Sc3RuLiAg [I4/mmm] was studied in DFT (PBEsol), where its cell volume V equals 437.4 Å³, its number of atoms in the cell equals 24 and its volume per atom equals 18.23 Å³.